First-principles data

compound & symmetry & theory & result \\
\hline
Al$_{2}$Ti$_{6}$PN & C2/m & PET-OMat-S (machine-learned potential) & unit-cell volume (Z = 2) 309.1 Å³; volume per atom 15.45 Å³ \\
HgCd$_{3}$Se$_{2}$Te$_{2}$ & Pmm2 & PBE+D3 & volume of the unit cell 258.6 Å³; number of formula units Z 1 \\
Sc$_{5}$Au$_{2}$F$_{21}$ & P-1 & r2SCAN+rVV10 & cell volume V 434.3 Å³; number of formula units Z 1 \\
V$_{2}$NiF$_{12}$ & R-3 & r2SCAN+U+rVV10 & unit cell volume (hexagonal axes) 530.5 Å³; number of atoms in the cell 45 \\
full-Heusler MnNi$_{2}$Sb & - & WC & unit cell volume 213.5 Å³; number of atoms in the cell 16 \\
CsNaZnS2 & C2/c & DFT (PBEsol) & unit cell volume 515.0 Å³; number of atoms in the cell 20; volume per atom 25.75 Å³ \\
ε-SnAg$_{3}$ & Pmmn & DFT (PBEsol) & volume of the unit cell (8 atoms) 145.2 Å³ \\
BiAcI & Cmcm & r2SCAN+rVV10 & unit-cell volume 468.0 Å³; number of atoms in the cell 12; volume per atom 39.00 Å³ \\
PdCoO$_{4}$ & P2$_{1}$/c & r2SCAN+U & cell volume V (12 atoms) 113.5 Å³ \\
In$_{8}$Ag$_{2}$As$_{7}$Te$_{3}$ & Cm & DFT (r2SCAN) & unit cell volume 1195 Å³; number of formula units Z 2; volume per atom 29.88 Å³ \\
TaLaBa$_{2}$O$_{6}$ & C2/m & DFT (r2SCAN) & volume of the unit cell 323.8 Å³; number of atoms in the cell 20 \\
Al$_{2}$Ag$_{3}$Co$_{3}$ & Fmmm & MACE-MPA-0 (machine-learned potential) & unit cell volume 457.2 Å³; number of formula units Z 4 \\
CdSnO$_{2}$ & P4mm & PBE+D3(BJ) & conventional cell volume (4 atoms) 68.11 Å³ \\
AlBNAs & P-6m2 & r2SCAN+D3(BJ)+SOC & conventional cell volume (4 atoms) 62.53 Å³ \\
Ti$_{2}$NbSi$_{2}$C$_{5}$ & P3m1 & DFT (r2SCAN) & unit-cell volume 122.3 Å³; number of atoms in the cell 10; volume per atom 12.23 Å³ \\
FeLiF$_{4}$ & R-3 & DFT (r2SCAN) & volume of the unit cell (hexagonal axes, Z = 9) 585.4 Å³; volume per atom 10.84 Å³ \\
trigonal BaSi$_{2}$ & P-3m1 & DFT (LDA) & unit cell volume (Z = 1) 71.90 Å³; volume per atom 23.97 Å³ \\
AuLu$_{2}$NaTe$_{4}$ & R3m & DFT (r2SCAN) & unit cell volume (hexagonal axes, Z = 3) 730.8 Å³ \\
ZnCu$_{2}$SiTeS$_{3}$ & P1 & r2SCAN+rVV10 & unit cell volume (Z = 1) 157.0 Å³ \\
Cd3Hg3Be5ZnS12 & P31m & DFT (PBE) & cell volume V (Z = 1) 492.5 Å³ \\
β-Ga$_{2}$O$_{3}$ & - & DFT (r2SCAN) & unit cell volume 210.6 Å³; number of formula units Z 4 \\
Zn$_{2}$Cu$_{7}$Y$_{3}$ & R-3m & DFT (r2SCAN) & unit cell volume (hexagonal axes, Z = 3) 575.3 Å³ \\
ScGe$_{2}$BiSe$_{5}$ & P3m1 & rev-vdW-DF2 & unit cell volume 226.3 Å³; number of atoms in the cell 9 \\
IrCdRbI$_{2}$Br$_{2}$Cl$_{2}$ & P1 & r2SCAN+D3(BJ)-ATM+SOC & volume of the conventional unit cell (Z = 1) 305.1 Å³; volume per atom 33.90 Å³ \\